Calculated properties

Q: What does r2SCAN with spin–orbit coupling give for holes in the valence band of In₂Te₂S (#44)?
A: The (S²σ/τ)_max at T = 300 K subject to abs(S) ≥ 100 μV/K is 6.6 ×10¹⁰ W/(m K² s).

Task: estimate the DFT-r2SCAN result for ZrNb₄Ir₅ (#123).
Answer: real part of the dielectric function at 633 nm 15 and dielectric loss factor ε″ at 633 nm wavelength 24

Task: estimate the DFT-r2SCAN result for Li₂YbTaF₈ (#82).
Answer: net magnetization 0.08 μB per atom

Q: What does vdW-DF3-opt2 give for Pb2SiGeO6 (Fm-3m)?
A: The modulus of rigidity (Hill average) is 116.7 GPa, the Young's modulus E in the Hill approximation is 290.2 GPa, the highest Γ-point phonon frequency of the simulation cell is 726.9 1/cm, the energy relative to the composition-weighted average of PbSiO₃ and PbGeO₃ in their Pm3̄m forms is -6.455 meV per atom, the Poisson's ratio from the Hill-averaged bulk and shear moduli is 0.243 and the longitudinal acoustic velocity (polycrystalline average) is 6.084 km/s.

Q: What does DFT-r2SCAN give for ordered Sr₀.₅Ca₀.₅ZnIn (#164)?
A: The ⟨ε_2^inter⟩ (800–2500 nm) is 26.

Task: estimate the DFT-r2SCAN result for Sr₂ScIr₄Sn₃ (#115).
Answer: plasma energy ħω_p 3.13 eV, v_F,rms 4.47 ×10⁵ m/s, ρ_0λ product 22.9 ×10⁻¹⁶ Ω m², smallest intraband plasma frequency 2.42 eV, largest principal value of ω_p 3.43 eV and electrical resistivity times electron mean free path (ρ·λ) for transport along the best axis 19.0 ×10⁻¹⁶ Ω m²

Q: What does r2SCAN+rVV10 give for C₁₅H₁₂FN₃O₂ (#2)?
A: The m_h* (5° from a) is 5.0 m_0 and the m_h* (∥ b) is 34 m_0.

Q: What does WC give for TlSe-type InGaSe2 (I4/mcm) (started as P4/ncc)?
A: The average volume per atom is 25.4 A^3/atom.